Calculated properties

r2SCAN run on Mn2FeSe4 (No. 227) finished: total spin moment per formula unit = 4.00 μB